{"compound": "Cu2ZnGeTe4", "space_group": "Aem2", "method": "HSE12s", "remark": "doubtful: it includes the strain energy of another functional's geometry", "relative energy vs. I-4 ordering [meV/atom]": 68.44}